Calculated properties

Within PET-OMat-S (machine-learned potential), NiMg3 in #221 is found to have a conventional cell volume of 70.38 Å³, a number of formula units Z of 1 and a volume per atom of 17.59 Å³. TlInCl2 in #38 was studied in r2SCAN+rVV10, where its unit cell volume (8 atoms) equals 230.9 Å³ and its volume per atom equals 28.86 Å³. Al6Te2Se3S in Cm was studied in PBE+D3(BJ), where its volume of the conventional unit cell (24 atoms) equals 631.9 Å³. Within MACE-MPA-0 (machine-learned potential), ScTl2InCl6 in R3 is found to have a conventional cell volume (hexagonal axes) of 1020 Å³ and a number of formula units Z of 3. Within vdW-DF-cx, YAgBi2 in P4/nmm is found to have a volume of the conventional unit cell of 203.4 Å³, a number of formula units Z of 2 and a volume per atom of 25.42 Å³. zinc-blende SnC was studied in PET-MAD-S 1.6+D3(BJ) (machine-learned potential), where its volume of the conventional unit cell equals 127.5 Å³ and its number of atoms in the cell equals 8. NbRuGe in P-6m2 was studied in rMS-RPBEl, where its unit cell volume (3 atoms) equals 45.78 Å³ and its volume per atom equals 15.26 Å³. LaAu2In3 in #12 was studied in r²SCAN, where its unit cell volume (24 atoms) equals 580.6 Å³. Within r²SCAN, ordered Zr4Zn0.5Cd0.5Ga in #89 is found to have a unit-cell volume (12 atoms) of 249.6 Å³. Cs3LiAg2Te3 in #38 was studied in r2SCAN+rVV10, where its volume of the unit cell equals 660.1 Å³ and its number of formula units Z equals 2. ZrTiN2H2 in #99 was studied in r²SCAN, where its volume of the conventional unit cell equals 63.68 Å³ and its number of formula units Z equals 1. Within r²SCAN, Nb4GeC2Sb in #187 is found to have a unit cell volume of 121.3 Å³ and a number of atoms in the cell of 8.